{"compound": "monoclinic LaAl₃O₆", "space_group": "C2/c", "system": "negative charge carriers (e⁻)", "method": "r²SCAN + spin-orbit coupling", "maximum S²σ/τ at 300 K [×10¹⁰ W/(m K² s)]": 2.8, "maximum S²σ/τ at 600 K [×10¹⁰ W/(m K² s)]": 7.7, "maximum S²σ/τ at 900 K [×10¹⁰ W/(m K² s)]": 13}
{"compound": "monoclinic TeSe₂", "space_group": "P2₁", "system": "negative charge carriers (e⁻)", "method": "r²SCAN + spin-orbit coupling", "remark": "The undoped crystal's own electrons and holes change the coefficient by 10 μV/K or more up to 10¹⁹ per cm³ at 900 K, and the second set's often at heavier doping and lower temperature too. Those values hang on the gap, and on giving electrons and holes the same relaxation time. r2SCAN usually makes a gap too narrow. HSE06 gives these bands a gap of 1.25 eV", "maximum S²σ/τ at 300 K [×10¹⁰ W/(m K² s)]": 14, "maximum S²σ/τ at 600 K [×10¹⁰ W/(m K² s)]": 33, "maximum S²σ/τ at 900 K [×10¹⁰ W/(m K² s)]": 45}
{"compound": "rhombohedral CuTaO₃", "space_group": "R3̄", "system": "free holes", "method": "r²SCAN + spin-orbit coupling", "remark": "The undoped crystal's own electrons and holes change the coefficient by 10 μV/K or more up to 10¹⁸ per cm³ at 900 K, and the second set's often at heavier doping and lower temperature too. Those values hang on the gap, and on giving electrons and holes the same relaxation time. r2SCAN usually makes a gap too narrow. HSE06 gives these bands a gap of 2.93 eV; The holes are so heavy that they may hop rather than move in bands, which the calculation assumes", "maximum S²σ/τ at 300 K [×10¹⁰ W/(m K² s)]": 14, "maximum S²σ/τ at 600 K [×10¹⁰ W/(m K² s)]": 13, "maximum S²σ/τ at 900 K [×10¹⁰ W/(m K² s)]": 12}
{"compound": "LiIn(IO3)4", "space_group": "P-1", "system": "holes", "method": "r²SCAN + spin-orbit coupling", "remark": "The holes are so heavy that they may hop rather than move in bands, which the calculation assumes", "maximum S²σ/τ at 300 K [×10¹⁰ W/(m K² s)]": 5.9, "maximum S²σ/τ at 600 K [×10¹⁰ W/(m K² s)]": 8.7, "maximum S²σ/τ at 900 K [×10¹⁰ W/(m K² s)]": 11}
{"compound": "tetragonal AgZn₂AlSe₄", "space_group": "I4̄2m", "system": "free holes", "method": "HSE06 + spin-orbit coupling", "max. power factor/τ (Seebeck magnitude ≥ 100 μV/K, T = 300 K) [×10¹⁰ W/(m K² s)]": 9.0}
{"compound": "tetragonal Ca₅Sb₃F", "space_group": "I4/mcm", "system": "free holes", "method": "r²SCAN + spin-orbit coupling", "remark": "The undoped crystal's own electrons and holes change the coefficient by 10 μV/K or more up to 10¹⁹ per cm³ at 900 K, and the second set's often at heavier doping and lower temperature too. Those values hang on the gap, and on giving electrons and holes the same relaxation time. r2SCAN usually makes a gap too narrow. HSE06 gives these bands a gap of 0.81 eV", "maximum S²σ/τ at 300 K [×10¹⁰ W/(m K² s)]": 3.1, "maximum S²σ/τ at 600 K [×10¹⁰ W/(m K² s)]": 11, "maximum S²σ/τ at 900 K [×10¹⁰ W/(m K² s)]": 20}
{"compound": "tetragonal LaRhC₂", "space_group": "P4₁", "system": "free holes", "method": "r²SCAN + spin-orbit coupling", "remark": "The undoped crystal's own electrons and holes change the coefficient by 10 μV/K or more up to 10²⁰ per cm³ at 300 K, up to 10²⁰ at 600 K and up to 10²¹ at 900 K, and the second set's often at heavier doping and lower temperature too. Those values hang on the gap, and on giving electrons and holes the same relaxation time. r2SCAN can close a real gap. HSE06 gives these bands a gap of 0.19 eV", "maximum S²σ/τ at 300 K [×10¹⁰ W/(m K² s)]": 12, "maximum S²σ/τ at 600 K [×10¹⁰ W/(m K² s)]": 19, "maximum S²σ/τ at 900 K [×10¹⁰ W/(m K² s)]": 21}
{"compound": "Ag2CuPS4", "space_group": "I-4", "system": "holes", "method": "HSE06 + spin-orbit coupling", "maximum S²σ/τ at 300 K [×10¹⁰ W/(m K² s)]": 32, "maximum S²σ/τ at 600 K [×10¹⁰ W/(m K² s)]": 61, "maximum S²σ/τ at 900 K [×10¹⁰ W/(m K² s)]": 71}
{"compound": "rhombohedral Sr₄ZnRe₂O₁₂", "space_group": "R3̄m", "system": "negative charge carriers (e⁻)", "method": "r²SCAN + spin-orbit coupling", "maximum S²σ/τ at 300 K [×10¹⁰ W/(m K² s)]": 22, "maximum S²σ/τ at 600 K [×10¹⁰ W/(m K² s)]": 27, "maximum S²σ/τ at 900 K [×10¹⁰ W/(m K² s)]": 26}
{"compound": "orthorhombic Rb₂SnO₂", "space_group": "P2₁2₁2₁", "system": "negative charge carriers (e⁻)", "method": "r²SCAN + spin-orbit coupling", "maximum S²σ/τ at 300 K [×10¹⁰ W/(m K² s)]": 9.6, "maximum S²σ/τ at 600 K [×10¹⁰ W/(m K² s)]": 19, "maximum S²σ/τ at 900 K [×10¹⁰ W/(m K² s)]": 23}
{"compound": "Li4TaNb3O12", "space_group": "R3", "system": "electrons", "method": "HSE06 + spin-orbit coupling", "maximum S²σ/τ at 300 K [×10¹⁰ W/(m K² s)]": 25, "maximum S²σ/τ at 600 K [×10¹⁰ W/(m K² s)]": 41, "maximum S²σ/τ at 900 K [×10¹⁰ W/(m K² s)]": 44}
{"compound": "orthorhombic BaSi", "space_group": "Cmcm", "system": "free holes", "method": "HSE06 + spin-orbit coupling", "maximum S²σ/τ at 300 K [×10¹⁰ W/(m K² s)]": 1.1, "maximum S²σ/τ at 600 K [×10¹⁰ W/(m K² s)]": 3.1, "maximum S²σ/τ at 900 K [×10¹⁰ W/(m K² s)]": 4.0}